r2SCAN run on MgHf3Ir4 [R-3m] finished: cell volume (hexagonal axes) = 406.8 Å³, number of atoms in the cell = 24
r2SCAN+rVV10 run on NH4Mo6S12·3NH3 [Pc] finished: cell volume (Z = 2) = 999.6 Å³